Calculated properties

Task: estimate the LAK result for CdSnN2 [I-42d].
Answer: unit cell volume 260.4 Å³ and number of formula units Z 4

Task: estimate the DFT (r2SCAN) result for CaPtGa [Pnma].
Answer: unit-cell volume (12 atoms) 237.6 Å³ and volume per atom 19.80 Å³

Q: What does SevenNet-l3i5 (machine-learned potential) give for Ta8Co [I4/mmm]?
A: The cell volume V is 313.1 Å³ and the number of atoms in the cell is 18.

Q: What does DFT (r2SCAN) give for CaYMg2Au4 [R-3m]?
A: The cell volume V (hexagonal axes, 24 atoms) is 494.6 Å³.

Task: estimate the DFT (PBEsol) result for BeZnTe2 [R3m].
Answer: unit-cell volume (hexagonal axes) 299.8 Å³, number of atoms in the cell 12 and volume per atom 24.98 Å³

Q: What does PET-OMat-S (machine-learned potential) give for MgCd2SSe2 [Immm]?
A: The volume of the conventional unit cell is 263.1 Å³ and the number of atoms in the cell is 12.

Task: estimate the DFT (r2SCAN) result for TaVSi2 [R-3m].
Answer: unit cell volume (hexagonal axes, Z = 3) 187.6 Å³ and volume per atom 15.64 Å³

Q: What does PET-OMat-S+D3(BJ) (machine-learned potential) give for InPS4 [I222]?
A: The unit cell volume is 300.8 Å³ and the number of atoms in the cell is 12.

Q: What does DFT (r2SCAN) give for RbI3 [Pnma]?
A: The cell volume V is 731.8 Å³ and the number of formula units Z is 4.

Task: estimate the DFT (r2SCAN) result for Ag7(SeO3)4 [P1].
Answer: cell volume 342.5 Å³, number of formula units Z 1 and volume per atom 14.89 Å³

Task: estimate the DFT-LDA result for As2S3 [Pnma].
Answer: unit cell volume (20 atoms) 397.3 Å³

Q: What does MACE-MPA-0 (machine-learned potential) give for Fe2NF [R-3m]?
A: The volume of the conventional unit cell (hexagonal axes, Z = 3) is 158.1 Å³.

Task: estimate the DFT-LDA result for Cs2K2ZnBiP [R3m].
Answer: unit cell volume (hexagonal axes, Z = 3) 826.6 Å³

Q: What does hybrid DFT (HSE06) give for YBi3O6 [Ia-3]?
A: The unit cell volume (80 atoms) is 1312 Å³.

Q: What does PBEsol+D3(BJ) give for PbZnSeTe [R3m]?
A: The unit cell volume (hexagonal axes) is 786.8 Å³ and the number of formula units Z is 6.

Task: estimate the DFT (PBEsol) result for CsCl-type TaMo.
Answer: volume of the conventional unit cell (Z = 1) 32.63 Å³

Q: What does r²SCAN+D3(BJ) give for HfSnPtSe6 [R3]?
A: The unit cell volume (hexagonal axes, 27 atoms) is 670.7 Å³.

Q: What does DFT (PBE) give for HfTaGaC [P63mc]?
A: The cell volume V is 122.2 Å³ and the number of atoms in the cell is 8.

Task: estimate the DFT-LDA result for AgCu2Ti [I-4m2].
Answer: volume of the conventional unit cell (Z = 2) 107.6 Å³

Task: estimate the PET-OMat-S (machine-learned potential) result for MgCdHgCuO4 [Cm].
Answer: unit cell volume (16 atoms) 225.8 Å³

Q: What does DFT (r2SCAN) give for MgAgZn4 [F-43m]?
A: The conventional cell volume (24 atoms) is 369.6 Å³ and the volume per atom is 15.40 Å³.

Q: What does DFT (r2SCAN) give for BaLa3Cu2N4 [Amm2]?
A: The volume of the unit cell is 365.2 Å³, the number of formula units Z is 2 and the volume per atom is 18.26 Å³.

Q: What does DFT (r2SCAN) give for TaWN [P4/nmm]?
A: The volume of the conventional unit cell (6 atoms) is 74.52 Å³.

Q: What does DFT (r2SCAN) give for InGaTe5 [I-4]?
A: The volume of the conventional unit cell is 485.5 Å³, the number of formula units Z is 2 and the volume per atom is 34.68 Å³.